Simulation summary

Crystal, Symmetry, Functional, Result
CuAl5Se8, "F-43m, no. 216", r²SCAN, conventional cell volume (Z = 4) 1172 Å³
hafnium orthosilicate, "I4_1md, no. 109", CHGNet 0.3.0 (machine-learned potential), conventional cell volume (24 atoms) 248.3 Å³; volume per atom 10.35 Å³
NbBr3Cl, "C2/m, no. 12", r²SCAN+rVV10, conventional cell volume 551.0 Å³; number of atoms in the cell 20
EuF2, Fm-3m, rVV10, conventional cell volume 198.5 Å³; number of atoms in the cell 12
TiGa2, "I4_1/amd, no. 141", r²SCAN, conventional cell volume 369.4 Å³; number of formula units Z 8
Hf2CN, "Pmma, no. 51", r²SCAN, conventional cell volume 96.32 Å³; number of atoms in the cell 8
TaW2, "I4/mmm, no. 139", MACE-MPA-0 (machine-learned potential), conventional cell volume (Z = 2) 100.2 Å³; volume per atom 16.70 Å³
A15 tantalum metal, -, r²SCAN, conventional cell volume (8 atoms) 148.5 Å³